r2SCAN+U gives Mn2HfSnO6 (R3) a C11 of 314 GPa, a C12 of 146 GPa, a C13 of 126 GPa, a C33 of 252 GPa, a C44 of 88.5 GPa and a C14 of -2.2 GPa.